Computed values

According to r2SCAN+rVV10, rhombohedral CTa$_{2}$Te$_{2}$ [#166] has a Drude plasma frequency of 2.54 eV, an rms band velocity at the Fermi level of 4.79 ×10⁵ m/s, a ρ$_{0λ}$ product of 40.5 ×10⁻¹⁶ Ω m², a smallest intraband plasma frequency of 0.75 eV, a largest principal plasma frequency of 3.06 eV and a ρ$_{0λ}$ along the best axis of 27.9 ×10⁻¹⁶ Ω m².